Calculated properties

Ba2CaScSb2 (P-4m2) / vdW-DF3-opt1 / unit cell volume (6 atoms): 201.3 Å³ / volume per atom: 33.55 Å³
Cs2TiSe3 (Cmcm) / GGA-PBE / cell volume V: 868.6 Å³ / number of atoms in the cell: 24
NaIn3 (Pm-3m) / vdW-DF-cx / unit cell volume: 100.6 Å³ / number of formula units Z: 1
Fe6Co (C2/m) / GGA-PBE / volume of the conventional unit cell (Z = 2): 160.9 Å³ / volume per atom: 11.49 Å³
ScMoSnN (P-3m1) / HSE / conventional cell volume: 125.1 Å³ / number of atoms in the cell: 8
Mg2SnSe4 (Imma) / r2SCAN+rVV10 / volume of the unit cell: 694.7 Å³ / number of atoms in the cell: 28
In2NP (P3m1) / PBE+D3(BJ) / volume of the conventional unit cell: 81.17 Å³ / number of atoms in the cell: 4
AgGa4P3Se2 (I-4m2) / r2SCAN+rVV10 / unit-cell volume: 435.4 Å³ / number of atoms in the cell: 20
Ba2CeCrS6 (P4/mmm) / PET-OMat-S (machine-learned potential) / cell volume (Z = 1): 261.8 Å³
Ag2SnGeAs2 (P1) / r²SCAN / cell volume V: 141.8 Å³ / number of formula units Z: 1 / volume per atom: 23.63 Å³
Co3ZnH (Pm-3m) / r²SCAN / conventional cell volume: 46.85 Å³ / number of atoms in the cell: 5
SnZrO3 (Pm-3m) / MACE-MPA-0 (machine-learned potential) / unit cell volume: 73.43 Å³ / number of formula units Z: 1
iron platinum (FePt) (C2/m) / r²SCAN / cell volume (8 atoms): 112.0 Å³
C10H10F4N2Zn (P21/c) / rVV10 / unit-cell volume: 1035 Å³ / number of formula units Z: 4 / volume per atom: 9.585 Å³
calcium chromate(V) (Ca3Cr2O8) (C2/c) / HSE / unit cell volume (Z = 4): 653.6 Å³ / volume per atom: 12.57 Å³
AuCuIn2Te4 (I-42m) / rev-vdW-DF2 / unit cell volume: 527.0 Å³ / number of atoms in the cell: 16